Cs2Pt(CN)4 (space group Imma, no. 74); r2SCAN; cell volume (44 atoms) 1052 Å³; volume per atom 23.90 Å³
Co2InAg3Cu4 (space group Amm2, no. 38); MACE-MPA-0 (machine-learned potential); cell volume 291.0 Å³; number of formula units Z 2